- MoMn2Pt9 [P4/mmm, no. 123]: r²SCAN+SOC spin magnetization 0.69 T